{"formula": "tetragonal TiSb2(101) on a cubic Ca(111) substrate", "xc": "r²SCAN+rVV10", "work of separation [J/m²]": 1.97, "shortest distance across [Å]": 2.97, "contact potential [eV]": 1.12}
{"formula": "Ta2RhIrGe2", "sg": "Pm", "xc": "r2SCAN", "mean electron mass [m_e]": 0.30}
{"formula": "TlPbBi", "sg": "Imm2", "xc": "r2SCAN", "shear modulus [GPa]": 10, "Young's modulus [GPa]": 27}
{"formula": "Ca2Ni4CuGe3", "sg": "P-4m2", "xc": "r2SCAN", "absorption of a small sphere in water (400 to 700 nm) [μm²/μm³]": 26, "absorption of a small sphere in water (700 to 1350 nm) [μm²/μm³]": 6.2}
{"formula": "In4AlGaP2As4", "sg": "Cm", "case": "ε_biax = +1.5% in the (001) plane", "xc": "r2SCAN", "lowest optical phonon at the zone centre (negative if imaginary) [cm⁻¹]": 47.61}
{"formula": "pyrochlore Gd2Ti2O7", "xc": "HSE06, on the structure from r²SCAN, of the electrons alone, at long wavelengths", "birefringence in HSE06": 0.000, "refractive index in HSE06": 2.233, "experiment": "Gd2Ti2O7 (Fd-3m): refractive index = 2.34 (film, approximate)"}
{"formula": "Na3AcS3", "sg": "R-3", "xc": "r²SCAN+rVV10", "field gradient Vzz (Na) [×10²¹ V/m²]": -0.70, "field gradient's asymmetry (Na)": 0.34, "quadrupole coupling size (Na) [MHz]": 1.76, "highest NQR line (Na) [MHz]": 0.897, "field gradient Vzz (Ac) [×10²¹ V/m²]": -0.168, "field gradient's asymmetry (Ac)": 0.00}
{"formula": "Rb2Se2", "sg": "P-62m", "xc": "HSE06 + SOC", "undoped Seebeck coefficient (a, 900 K) [μV/K]": -642, "undoped Seebeck coefficient (c, 900 K) [μV/K]": -879}
{"formula": "CaMgZn2Al", "sg": "I-4m2", "xc": "r²SCAN+rVV10", "density of states within about 0.4 eV of the Fermi level [states/eV per atom]": 0.452}
{"formula": "Mn7Ni5Al4", "sg": "P-43m", "case": "(111) surface plane", "xc": "r2SCAN", "surface energy [J/m2]": 1.95}
{"formula": "Ba2Sr4As3O2", "sg": "I4/mmm", "xc": "r²SCAN+rVV10", "width of hyperbolic range [eV]": 0.18, "mean interband ε2 from 800 to 2500 nm": 4.8}
{"formula": "ZrxTi1−xO2 (x = 0.95)", "sg": "P21/c", "case": "random alloy", "xc": "r2SCAN", "mean nearest neighbour distances (Zr–O) [Å]": 2.16, "mean nearest neighbour distances (Ti–O) [Å]": 2.10}
{"formula": "Li4La3Ge4", "sg": "Immm", "xc": "r2SCAN", "field gradient Vzz (Li) [×10²¹ V/m²]": 0.04, "field gradient's asymmetry (Li)": 0.68, "quadrupole coupling size (Li) [MHz]": 0.041, "highest NQR line (Li) [MHz]": 0.022}
{"formula": "Zr3IrGa3Ge2", "sg": "P-62m", "xc": "r2SCAN", "states at Fermi level with spin-orbit coupling [per eV per atom]": 0.59}
{"formula": "Rb2LaPaSe4", "sg": "P2/m", "xc": "r²SCAN+rVV10", "net moment [μB/atom]": 0.00}
{"formula": "PtIrO4", "sg": "Cmmm", "xc": "r2SCAN", "cohesive energy with spin-orbit coupling [eV/atom]": 4.61}
{"formula": "Li2GeF6", "sg": "P321", "xc": "r2SCAN", "highest phonon frequency [cm-1]": 683, "highest longitudinal phonon frequency at gamma [cm-1]": 683, "mean phonon frequency [cm-1]": 332, "Debye temperature of the mean phonon frequency [K]": 637, "widest phonon gap [cm-1]": 50, "zero point energy [meV/atom]": 61.7}
{"formula": "GaRh3O6", "sg": "P2/m", "xc": "r2SCAN", "log moment slope with log volume": 2.57, "hydrostatic bulk modulus [GPa]": 226}
{"formula": "Y3Mg4S8", "sg": "C2/m", "xc": "r2SCAN", "elastic constant (C11) [GPa]": 163, "elastic constant (C12) [GPa]": 35.0, "elastic constant (C13) [GPa]": 34.2, "elastic constant (C22) [GPa]": 164, "elastic constant (C23) [GPa]": 33.9, "elastic constant (C33) [GPa]": 157}
{"formula": "FeCuAl2", "sg": "P4/mmm", "xc": "r2SCAN", "electrons per atom (filled shells, Fe 3d)": 7.0, "band centre from the Fermi level (filled shells, Fe 3d) [eV]": -2.11, "electrons per atom (filled shells, Cu 3d)": 9.7, "band centre from the Fermi level (filled shells, Cu 3d) [eV]": -4.26, "electrons per atom (filled shells, Al 3p)": 2.5, "band centre from the Fermi level (filled shells, Al 3p) [eV]": -4.39}
{"formula": "wurtzite-derived Mg2SbN3", "xc": "r2SCAN", "static permittivity": 8.9}
{"formula": "anti-K2NiF4-type Ca4Bi2O", "case": "[001], [100] shear strain component = +1.2%", "xc": "vdW-DF-C09", "calculated smallest direct gap [eV]": 1.135}
{"formula": "Mn2CrGe", "sg": "Fm-3m", "xc": "r2SCAN", "mean spins with what they induce (Mn) [μB]": 3.78, "mean spins with what they induce (Cr) [μB]": 3.59}
{"formula": "RhNiMgIn", "sg": "Pmmm", "xc": "r²SCAN+rVV10", "volume [Å³/atom]": 14.8}
{"formula": "CaMg3Se4", "sg": "Cm", "case": "P = 3 GPa", "xc": "r2SCAN", "volume [Å³/atom]": 24.9}
{"formula": "MgLuAu2Zn2", "sg": "P-3m1", "xc": "PET-OMat-S (machine-learned potential)", "volume [Å³/atom]": 18.8}
{"formula": "Ti6Mo5Ni", "sg": "Cmmm", "xc": "r2SCAN", "states at the Fermi level per eV per atom of its element (Ti 3d)": 0.86, "states at the Fermi level per eV per atom of its element (Mo 4d)": 1.04, "states at the Fermi level per eV per atom of its element (Ni 3d)": 0.25}
{"formula": "NiRhIO6", "sg": "P-31c", "xc": "r²SCAN shifted to the HSE06 gap", "refractive index at 589 nm (across c)": 2.57, "refractive index at 589 nm (along c)": 2.25}
{"formula": "Ti4Ge3Si", "sg": "P21/m", "case": "(014) surface plane", "xc": "r2SCAN", "work function [eV]": 4.37}
{"formula": "W2Ru2CuAl3", "sg": "P4mm", "xc": "HSE06", "calculated band gap [eV]": 0.00}
{"formula": "K2Be2Si6O15", "sg": "Cmc21", "xc": "r2SCAN", "electron Frohlich coupling": 2.78, "electron polaron binding [meV]": 190, "electron polaron mass [m_e]": 0.96, "hole Frohlich coupling": 7.40, "mean longitudinal polar phonon [meV]": 66}
{"formula": "HgGaPaBr6", "sg": "P-31c", "xc": "r²SCAN+rVV10", "mean Bader charge (Hg) [e]": 0.07, "mean Bader charge (Ga) [e]": 0.72, "mean Bader charge (Pa) [e]": 2.39, "mean Bader charge (Br) [e]": -0.53}